Calculated properties

compound; space group; method; result
cubic BiCo6Y12; Im-3, No. 204; r²SCAN; "Bi 6p electron count per atom (filled states) 3.9; occupied Bi 6p band centre relative to E_F -3.00 eV"
orthorhombic InAg2SiTe4; Fmm2, No. 42; r²SCAN+rVV10; "Ag 4d electron count per atom (filled states) 9.9; occupied Ag 4d band centre relative to E_F -4.55 eV; In 5s electron count per atom (filled states) 1.4; occupied In 5s band centre relative to E_F -5.21 eV; In 5p electron count per atom (filled states) 1.6; Si 3p electron count per atom (filled states) 2.5"
orthorhombic Pd2GdSi; Pnma, No. 62; r²SCAN; "Gd 5d electron count per atom (filled states) 2.1; occupied Gd 5d band centre relative to E_F -2.91 eV; Gd 4f electron count per atom (filled states) 7.1; occupied Gd 4f band centre relative to E_F -5.42 eV; Pd 4d electron count per atom (filled states) 9.2; occupied Pd 4d band centre relative to E_F -3.69 eV"
rhombohedral InRhMg6; R-3m, No. 166; r²SCAN; "Rh 4d electron count per atom (filled states) 9.0; occupied Rh 4d band centre relative to E_F -1.99 eV; In 5s electron count per atom (filled states) 1.7; occupied In 5s band centre relative to E_F -5.89 eV; In 5p electron count per atom (filled states) 3.9; occupied In 5p band centre relative to E_F -2.64 eV"
tetragonal Ga12TiSc3; P4/mmm, No. 123; r²SCAN; "Sc 3d electron count per atom (filled states) 2.1; occupied Sc 3d band centre relative to E_F -2.37 eV; Ti 3d electron count per atom (filled states) 3.1; occupied Ti 3d band centre relative to E_F -2.08 eV; Ga 4s electron count per atom (filled states) 1.1; occupied Ga 4s band centre relative to E_F -6.60 eV"
monoclinic IrPt3Ba2O12; C2/m, No. 12; r²SCAN; "Ba 5p electron count per atom (filled states) 5.9; occupied Ba 5p band centre relative to E_F -12.07 eV; Pt 5d electron count per atom (filled states) 7.4; occupied Pt 5d band centre relative to E_F -4.37 eV; Ir 5d electron count per atom (filled states) 6.2; occupied Ir 5d band centre relative to E_F -4.68 eV"
tetragonal In2Ir4LaGe4; I-42m, No. 121; r²SCAN; "Ge 4p electron count per atom (filled states) 2.7; occupied Ge 4p band centre relative to E_F -3.97 eV"
orthorhombic Ag4Cl3F; Pmmn, No. 59; r²SCAN; "Ag 4d electron count per atom (filled states) 9.9; centroid of the occupied Ag 4d PDOS (E_VBM = 0) -2.31 eV; Cl 3p electron count per atom (filled states) 5.6; centroid of the occupied Cl 3p PDOS (E_VBM = 0) -3.52 eV; F 2p electron count per atom (filled states) 5.7; centroid of the occupied F 2p PDOS (E_VBM = 0) -3.48 eV"
cubic IrMnCrTi; F-43m, No. 216; r²SCAN; "Ir 5d electron count per atom (filled states) 8.0; occupied Ir 5d band centre relative to E_F -3.61 eV"
Y2ZrFe9; R-3m; r²SCAN; "Y 4d electron count per atom (filled states) 2.4; occupied Y 4d band centre relative to E_F -1.87 eV; Zr 4d electron count per atom (filled states) 3.0; occupied Zr 4d band centre relative to E_F -2.21 eV; Fe 3d electron count per atom (filled states) 6.8; occupied Fe 3d band centre relative to E_F -2.34 eV"
monoclinic PaBa2K3Se6; C2/m, No. 12; r²SCAN+rVV10; "K 3p electron count per atom (filled states) 6.0; centroid of the occupied K 3p PDOS (E_VBM = 0) -12.97 eV; Ba 5p electron count per atom (filled states) 6.0; centroid of the occupied Ba 5p PDOS (E_VBM = 0) -11.89 eV; Pa 6d electron count per atom (filled states) 2.8; Pa 5f electron count per atom (filled states) 1.7"
tetragonal TaZr8; I4/mmm, No. 139; r²SCAN; "Zr 4d electron count per atom (filled states) 3.1; occupied Zr 4d band centre relative to E_F -1.46 eV; Ta 5d electron count per atom (filled states) 3.9; occupied Ta 5d band centre relative to E_F -1.61 eV"
CuAu6Ga2; C2/m; r²SCAN; "Ga 4p electron count per atom (filled states) 2.4; occupied Ga 4p band centre relative to E_F -4.52 eV"
rhombohedral GaInAg6; R-3, No. 148; r²SCAN; "Ga 4s electron count per atom (filled states) 1.5; occupied Ga 4s band centre relative to E_F -6.07 eV; Ga 4p electron count per atom (filled states) 2.5; occupied Ga 4p band centre relative to E_F -3.02 eV"
monoclinic Bi2AuAgBa; P2_1/m, No. 11; r²SCAN+rVV10; "Bi 6s electron count per atom (filled states) 1.9; occupied Bi 6s band centre relative to E_F -11.08 eV; Bi 6p electron count per atom (filled states) 3.9; occupied Bi 6p band centre relative to E_F -2.75 eV"
tetragonal Ag2ZrHfGe4; P4mm, No. 99; r²SCAN; "Hf 5d electron count per atom (filled states) 3.2; occupied Hf 5d band centre relative to E_F -2.44 eV; Zr 4d electron count per atom (filled states) 3.2; occupied Zr 4d band centre relative to E_F -2.14 eV; Ag 4d electron count per atom (filled states) 9.8; occupied Ag 4d band centre relative to E_F -5.11 eV"
orthorhombic La3SiSb; Cmmm, No. 65; r²SCAN+rVV10; "La 5d electron count per atom (filled states) 2.1; occupied La 5d band centre relative to E_F -1.79 eV; La 4f electron count per atom (filled states) 0.1; occupied La 4f band centre relative to E_F -1.32 eV; Si 3p electron count per atom (filled states) 2.9; occupied Si 3p band centre relative to E_F -1.54 eV"
vacancy-ordered double perovskite ZrRb2Cl6; -; r²SCAN+rVV10; "Rb 4p electron count per atom (filled states) 6.0; centroid of the occupied Rb 4p PDOS (E_VBM = 0) -8.53 eV; Zr 4d electron count per atom (filled states) 2.4; Cl 3p electron count per atom (filled states) 5.5; centroid of the occupied Cl 3p PDOS (E_VBM = 0) -1.31 eV"
orthorhombic Al5Au6Mg; Cmmm, No. 65; r²SCAN; "Au 5d electron count per atom (filled states) 9.6; occupied Au 5d band centre relative to E_F -6.01 eV; Al 3p electron count per atom (filled states) 2.5; occupied Al 3p band centre relative to E_F -5.00 eV"
monoclinic CdNa2Si2S6; Cc, No. 9; r²SCAN; "Cd 4d electron count per atom (filled states) 10; centroid of the occupied Cd 4d PDOS (E_VBM = 0) -7.40 eV; Si 3p electron count per atom (filled states) 2.2; S 3p electron count per atom (filled states) 4.8; centroid of the occupied S 3p PDOS (E_VBM = 0) -2.00 eV"
tetragonal Al16Co3Sc4; P4/mmm, No. 123; r²SCAN; "Sc 3d electron count per atom (filled states) 2.1; occupied Sc 3d band centre relative to E_F -2.12 eV; Co 3d electron count per atom (filled states) 8.1; occupied Co 3d band centre relative to E_F -1.93 eV; Al 3p electron count per atom (filled states) 2.2; occupied Al 3p band centre relative to E_F -3.54 eV"
tetragonal Ta3S2; I4/mmm, No. 139; r²SCAN+rVV10; "Ta 5d electron count per atom (filled states) 4.0; occupied Ta 5d band centre relative to E_F -3.26 eV; S 3p electron count per atom (filled states) 4.4; occupied S 3p band centre relative to E_F -5.68 eV"
cubic WZrCu6S8; F-43m, No. 216; r²SCAN; "Cu 3d electron count per atom (filled states) 9.7; centroid of the occupied Cu 3d PDOS (E_VBM = 0) -2.13 eV; Zr 4d electron count per atom (filled states) 3.2; W 5d electron count per atom (filled states) 4.9; S 3p electron count per atom (filled states) 4.6; centroid of the occupied S 3p PDOS (E_VBM = 0) -3.41 eV"
monoclinic Bi2Ga3In8; C2/m, No. 12; r²SCAN; "In 5s electron count per atom (filled states) 1.3; occupied In 5s band centre relative to E_F -4.72 eV; In 5p electron count per atom (filled states) 1.7; occupied In 5p band centre relative to E_F -3.57 eV; Ga 4s electron count per atom (filled states) 1.2; occupied Ga 4s band centre relative to E_F -5.73 eV"